| Crystal | Space group | Theory | Remark | Result |
|---|---|---|---|---|
| CaMg10Ag2 | Fmmm | DFT-r2SCAN | - | unit cell volume (Z = 4) 1177 Å³ |
| SrTi3O7 | P21/m | rigid-ion Morse (force field) | - | unit-cell volume 279.4 Å³; number of atoms in the cell 22 |
| Cu3Se2 | R32 | DFT-HSE06 | - | cell volume V (hexagonal axes) 256.9 Å³; number of atoms in the cell 15 |
| TiNiFe2Ir2Al2 | P-4m2 | SevenNet-l3i5 (machine-learned potential) | not the ground state | volume of the conventional unit cell (Z = 1) 103.8 Å³ |
| CuAl4 | R-3m | AM05 | - | cell volume V (hexagonal axes, Z = 3) 224.7 Å³; volume per atom 14.98 Å³ |
| Zr2GaC | R-3m | r²SCAN+rVV10 | - | conventional cell volume (hexagonal axes, 12 atoms) 200.9 Å³ |
| Cu6Se3SCl4 | R3 | DFT-PBEsol | - | volume of the conventional unit cell (hexagonal axes, 42 atoms) 891.7 Å³ |
| BaAs2O6 | C2/c | SevenNet-0 (machine-learned potential) | - | cell volume V 534.5 Å³; number of formula units Z 4 |
| NiRuGe2 | P21 | DFT-r2SCAN | - | unit cell volume 107.4 Å³; number of atoms in the cell 8 |
| TaPt2Se3Te3 | P3m1 | r²SCAN+rVV10 | - | cell volume 220.5 Å³; number of atoms in the cell 9 |
| Mg5LaAg4 | P4/mmm | DFT-r2SCAN | - | unit-cell volume 203.6 Å³; number of formula units Z 1; volume per atom 20.36 Å³ |
| orthorhombic LuFeO3 | Pnma | vdW-DF2 | - | unit cell volume 235.2 Å³; number of atoms in the cell 20 |
| Cr2InCl6 | P-31m | DFT-r2SCAN | - | cell volume V (9 atoms) 240.7 Å³; volume per atom 26.74 Å³ |
| RuIrGe2 | P4/mmm | DFT-r2SCAN | - | unit-cell volume 56.30 Å³; number of formula units Z 1 |
| CaLa2ZrSe6 | Pnnm | DFT-r2SCAN | - | unit-cell volume (Z = 4) 1054 Å³; volume per atom 26.34 Å³ |
| VMo | P4/nmm | DFT-r2SCAN | - | unit-cell volume 57.37 Å³; number of formula units Z 2; volume per atom 14.34 Å³ |
| LiNbO3-type ZnTiO3 | R3c | DFT-PBEsol | - | volume of the unit cell (hexagonal axes, 30 atoms) 305.9 Å³ |
| Zr5GeBi3 | P63/mcm | DFT-r2SCAN | - | unit cell volume 402.3 Å³; number of atoms in the cell 18; volume per atom 22.35 Å³ |
| LiPdPtSb | P4/nmm | DFT-r2SCAN | - | conventional cell volume 127.0 Å³; number of formula units Z 2 |
| HgZn4S4Se | R3m | DFT-PBEsol | - | unit cell volume (hexagonal axes) 626.3 Å³; number of atoms in the cell 30 |
| Ta3NbO10 | Pm | MACE-MPA-0 (machine-learned potential) | doubtful | cell volume V (14 atoms) 199.7 Å³; volume per atom 14.27 Å³ |
| CsBi2 | Fd-3m | DFT (LDA) | - | unit cell volume 854.6 Å³; number of formula units Z 8; volume per atom 35.61 Å³ |
| IrSCl | P3m1 | rVV10 | - | volume of the unit cell (Z = 1) 59.75 Å³ |
| Al4Co | C2/m | DFT-r2SCAN | - | unit cell volume 145.3 Å³; number of formula units Z 2 |